Within DFT (LDA), ZrCl (F-43m) is found to have a cell volume V (Z = 4) of 178.2 Å³ and a volume per atom of 22.27 Å³.
intermetallic TaZn2 (Fd-3m) was studied in DFT-PBEsol, where its conventional cell volume (24 atoms) equals 344.8 Å³.
marcasite-type RuP2 (Pnnm) was studied in LAK, where its unit cell volume equals 89.70 Å³ and its number of formula units Z equals 2.
Within r2SCAN+U+rVV10, FeSeF7 (P21) is found to have a conventional cell volume (Z = 4) of 505.1 Å³ and a volume per atom of 14.03 Å³.
Within DFT-PBE, GdO2H (R-3m) is found to have a volume of the unit cell (hexagonal axes, Z = 3) of 155.4 Å³ and a volume per atom of 12.95 Å³.
intermetallic LaAu (R-3m) was studied in PET-OMat-S (machine-learned potential) (remark: doubtful: it relaxed to a cell whose proportions differ from the given one's by over 8%), where its unit-cell volume (hexagonal axes) equals 182.2 Å³ and its number of atoms in the cell equals 6.
Within PBE+U, CsV3F10 (cesium vanadium fluoride) (Pmma) is found to have a volume of the unit cell of 396.5 Å³, a number of atoms in the cell of 28 and a volume per atom of 14.16 Å³.
Within DFT-r2SCAN, LiZn2GaO4 (Pmn21) is found to have a unit-cell volume (16 atoms) of 180.5 Å³.
Mo (Pm-3n) was studied in r2SCAN+SOC, where its unit cell volume equals 127.1 Å³ and its number of atoms in the cell equals 8.
intermetallic Ti2V3 (Fmmm) was studied in MACE-MPA-0 (machine-learned potential), where its unit cell volume (Z = 4) equals 296.0 Å³.
Within DFT-HSE06, Tl4SbAsBi2 (I-4) is found to have a volume of the unit cell of 593.5 Å³ and a number of formula units Z of 2.
Within PET-MAD-S 1.6 (machine-learned potential), Sn2STe (P4/mmm) is found to have a cell volume V (4 atoms) of 115.6 Å³.
Within SG4, MgHg3S2Se2 (R3m) is found to have a conventional cell volume (hexagonal axes) of 634.1 Å³ and a number of formula units Z of 3.
Within DFT-r2SCAN, intermetallic Ta2Ni3Pd3 (P2_1/m) is found to have a cell volume V of 219.2 Å³ and a number of atoms in the cell of 16.
V4Be2C5 (vanadium beryllium carbide) (P-3m1) was studied in DFT-r2SCAN, where its cell volume equals 91.41 Å³ and its number of formula units Z equals 1.
Within r2SCAN+rVV10, BiSbS2F2 (Pmn2_1) is found to have a conventional cell volume (Z = 2) of 223.6 Å³ and a volume per atom of 18.63 Å³.